r2SCAN meta-GGA predicts that Fe5CoGa2 (Pbam) has a mean ε2 of the transitions between bands from 800 to 2500 nm of 47.4, a mean absorption of a small sphere in water from 700 to 1350 nm of 3.6 μm² per μm³ and a mean absorption of a small sphere in water from 400 to 700 nm of 15.7 μm² per μm³.
r2SCAN+rVV10 gives Sc$_{2}$YTe$_{4}$ (C2/m) a mean ε2 of the transitions between bands from 800 to 2500 nm of 6.1, a mean absorption of a small sphere in water from 700 to 1350 nm of 5.7 μm² per μm³ and a mean absorption of a small sphere in water from 400 to 700 nm of 8.9 μm² per μm³.